Simulation summary

We ran r2SCAN+U+rVV10 on TaTiF₇ (C2/m, No. 12) and found that its ρ_calc is 5.24 g/cc and its energy relative to competing phases is 25 meV per atom.